First-principles data

Compound; Space group; Method; Result
TaVSe3; C2/m; r²SCAN+rVV10; "theoretical layer band gap 0.15 eV; theoretical layer least direct gap 0.23 eV; theoretical layer band gap with spin-orbit coupling 0.10 eV"
Bi3SBr7; P3m1; HSE06 hybrid DFT; theoretical layer band gap 3.02 eV
NaNbOBr4; C2, #5; r²SCAN+rVV10; "theoretical layer band gap 1.97 eV; theoretical layer least direct gap 2.00 eV"
LiIn(IO3)4; P-1, #2; HSE06 hybrid DFT; theoretical layer band gap 4.66 eV
AlS; C2/m; HSE06 hybrid DFT; theoretical layer band gap 2.69 eV
GeP; P-3m1, #164; HSE06 hybrid DFT; theoretical layer band gap 2.07 eV